Ba12Cl5F19 (space group P-62m, hexagonal) by r2SCAN (remark: signs depend on the cell's orientation) → linear electrooptic coefficient r11 (electronic only) -0.07 pm/V
defect chalcopyrite Ga2HgSe4 (space group I-4, tetragonal) by r2SCAN and r2SCAN+rVV10 (remark: signs depend on the cell's orientation) → linear electrooptic coefficient r41 (electronic only) -3.68 pm/V, linear electrooptic coefficient r63 (electronic only) -3.52 pm/V, linear electrooptic coefficient r51 (electronic only) 0.79 pm/V, linear electrooptic coefficient r13 (electronic only) 0.76 pm/V
Au2Se4SnSr (space group I222, orthorhombic) by r2SCAN and r2SCAN+rVV10 (remark: signs depend on the cell's orientation) → linear electrooptic coefficient r41 (electronic only) 1.81 pm/V, linear electrooptic coefficient r52 (electronic only) 1.25 pm/V, linear electrooptic coefficient r63 (electronic only) 1.57 pm/V